| Crystal | Symmetry | Theory | Result |
|---|---|---|---|
| Sb4Te4SeS | P2/m | r2SCAN+D3(BJ) | volume of the unit cell 303.7 Å³; number of formula units Z 1; volume per atom 30.37 Å³ |
| NdAuSn | P63mc | PBE | unit cell volume (6 atoms) 152.4 Å³; volume per atom 25.40 Å³ |
| rock-salt boron phosphide | - | PET-OMAD-S (machine-learned potential) | cell volume 78.48 Å³; number of formula units Z 4; volume per atom 9.810 Å³ |
| MgLaZnIn | F-43m | AM05 | cell volume 380.2 Å³; number of formula units Z 4 |
| Sn3PtSSe7 | Cm | rev-vdW-DF2 | cell volume V 602.9 Å³; number of atoms in the cell 24 |
| NaLi3Ru4O8 | C2/m | MACE-MPA-0 (machine-learned potential) | conventional cell volume 307.8 Å³; number of formula units Z 2 |
| KCa2Cd2Sb3 | Pnma | r2SCAN+rVV10 | conventional cell volume 932.8 Å³; number of atoms in the cell 32 |
| GeSi2N4 | Pm | LDA | unit cell volume (14 atoms) 152.0 Å³; volume per atom 10.85 Å³ |